First-principles data

formula & symmetry & functional & elastic shear modulus [GPa] & tensile modulus [GPa] \\
\hline
Fe4Al3 & I4/mmm & r2SCAN & 75 & 192 \\
Ti2V4O9 & P-1 & r2SCAN+U & 95 & 248 \\